Simulation summary

According to DFT (r2SCAN), SrTiGeO5 (P2_1/c) (at T = 300 K) has a frequency below which phonons contribute 50% of κ_L of 68 cm^-1 and a frequency below which phonons contribute 90% of κ_L of 289 cm^-1.
According to hybrid DFT (HSE06), Sr2Ag2SeTeF2 (P4mm) has a min. optical phonon freq. at Γ (imag. as negative) of 49.87 cm^-1.
At the DFT (PBEsol) level, Ti substituting for Ge (Ti_Ge) in germanium(IV) selenide (I-42d) (1 of 16 replaced) shows a substitutional energy of -1.6 eV.
According to r2SCAN+U, the (010) facet of monoclinic cerium orthoniobate (terminated by 2 O, with Ce beneath) has an azimuthally averaged tensile surface stress of 1.2 N/m.